| compound | space group | theory | result |
|---|---|---|---|
| NaCl-type neptunium monosulfide | - | PBEsol+D4 | unit cell volume (Z = 4) 154.2 Å³ |
| tetragonal As2 Co1 La1 | P4/nmm | GGA-PBEsol | cell volume (8 atoms) 155.1 Å³ |
| orthorhombic Ba2 Ga1 Ir1 | Amm2 | GGA-PBE | unit cell volume (Z = 2) 263.9 Å³ |
| trigonal Pb3 Se5 Te1 Zn3 | P3m1 | HSE | conventional cell volume (Z = 1) 375.6 Å³ |
| trigonal C3 Mo1 Ta1 V1 | P3m1 | r²SCAN | cell volume (6 atoms) 60.97 Å³ |
| rock salt barium oxide | - | r2SCAN0 | conventional cell volume 168.2 Å³; number of formula units Z 4 |
| BaEu3Zn2 | P4mm | GGA-PBEsol | cell volume 187.6 Å³; number of formula units Z 1; volume per atom 31.26 Å³ |
| Cd5SSe4 | R3m | PBEsol+D3(BJ) | unit-cell volume (hexagonal axes) 801.9 Å³; number of formula units Z 3 |